First-principles data

Crystal & Symmetry & Theory & Result \\
\hline
monoclinic NbO4PbRb & P2_1/m & r²SCAN & V_zz(Rb) -4.38 ×10²¹ V/m²; asymmetry parameter η of the Rb EFG tensor 0.21; absolute value of eQV_zz/h at the rubidium nucleus 14.1 MHz; highest Rb NQR frequency 7.12 MHz; V_zz(Pb) -34.8 ×10²¹ V/m²; asymmetry parameter η of the Pb EFG tensor 0.57 \\
monoclinic Gd3NOS2 & C2/m & r²SCAN & V_zz(O) -1.28 ×10²¹ V/m²; asymmetry parameter η of the O EFG tensor 0.85; absolute value of eQV_zz/h at the oxygen nucleus 0.791 MHz; highest O NQR frequency 0.214 MHz; V_zz(N) -1.63 ×10²¹ V/m²; asymmetry parameter η of the N EFG tensor 0.22 \\